Task: estimate the r2SCAN and HSE06 result for La4CuO7 (space group C2/m).
Answer: static dielectric constant ε0 22

Task: estimate the DFT-r2SCAN result for scheelite-type SrMoO4 (space group I41/a) (+0.75% biaxial strain in the (001) plane).
Answer: static dielectric constant ε0 9
Experimentally, unstrained SrMoO4 (I41/a) has a static permittivity of 9.49 (ceramic, microwave frequency).

Task: estimate the DFT-r2SCAN result for Fr₂Rb₆Te₃Se (space group Fmm2).
Answer: static dielectric constant ε0 6

Q: What does r2SCAN and r2SCAN+rVV10 give for IO₃ (space group P-1)?
A: The static dielectric constant ε0 is 21.

Q: What does DFT-PBEsol give for Rb₂NaAlF₆ (space group P-3m1)?
A: The static dielectric constant ε0 is 5.

Q: What does DFT-r2SCAN give for K2CdAu4S4 (space group Ibam)?
A: The static dielectric constant ε0 is 9.

Task: estimate the r2SCAN+U and HSE06 result for NaV(SO₄)₂ (space group C2/m).
Answer: static dielectric constant ε0 7

Task: estimate the DFT-PBEsol result for Si₂Te₃S (space group C2) (remark: doubtful).
Answer: static dielectric constant ε0 12

Task: estimate the DFT-PBEsol result for SiO2 (space group Pnma).
Answer: static dielectric constant ε0 9
Experiment gives SiO2 (MFI zeolite, Pnma) a static permittivity of 2.7 (pure-silica zeolite, polycrystalline in situ film).

Task: estimate the DFT-r2SCAN result for TaO(AsO₄) (space group P4/n).
Answer: static dielectric constant ε0 15

Task: estimate the DFT-HSE06 result for Bi₆WO₁₂ (space group R-3).
Answer: static dielectric constant ε0 45

Task: estimate the r2SCAN+U and HSE06 result for Mg14ZnCoO16 (space group Pmmm).
Answer: static dielectric constant ε0 10

Q: What does r2SCAN and r2SCAN+rVV10 give for NiP₂Se₆ (space group C2)?
A: The static dielectric constant ε0 is 18.

Task: estimate the DFT-PBEsol result for LiIrSe₂ (space group P-3m1) (remark: doubtful).
Answer: static dielectric constant ε0 20

Q: What does DFT-r2SCAN give for Tb2O3 (space group Ia-3)?
A: The static dielectric constant ε0 is 13.
Experiment gives it a static permittivity of 13.3 (cubic, bulk value).

Q: What does DFT-PBEsol give for Au3NbTe4 (space group P-43m) (-1% biaxial strain in the (110) plane) (remark: doubtful)?
A: The static dielectric constant ε0 is 13.